Compound; Symmetry; Method; Remark; Result
PtCo₂Ni; P4/mmm, #123; SCAN; -; net magnetic moment 5.29 μB/formula unit
Zn₄Se₃S; Pmm2, #25; r²SCAN+rVV10; -; magnetic moment 0.00 μB/formula unit
sulvanite-type copper vanadium selenide; -; DFT-PBEsol; -; net magnetic moment 0.00 μB/formula unit
TlZr₂CSe₂; P3̄m1, #164; DFT-r2SCAN; -; total magnetic moment 0.00 μB per formula unit
Zr15Co13Bi15; I-4m2; DFT-r2SCAN; -; total magnetic moment 0.00 μB per formula unit
Na₂Ba₃O₄; R3̄m, #166; r²SCAN+rVV10; -; magnetic moment 0.00 μB/formula unit
NaZnP; P6̄m2, #187; DFT-HSE06; -; net magnetic moment 0.00 μB/formula unit
Cu₈Ga₇ZrO₁₆; P1, #1; DFT-r2SCAN; -; total spin moment per formula unit 0.00 μB
cesium nitrate; Pa3̄, #205; DFT-PBEsol; -; total spin moment per formula unit 0.00 μB
SrLaV₂O₆; Fm3̄m, #225; DFT-r2SCAN; -; magnetic moment 0.00 μB per formula unit
K₂MgNbF₆; Fm3̄m, #225; DFT-r2SCAN; the magnetic order is undecided; magnetic moment 0.00 μB per formula unit
HfNbMoS₆; R3, #146; DFT-PBEsol; not the ground state; magnetic moment per formula unit 1.59 μB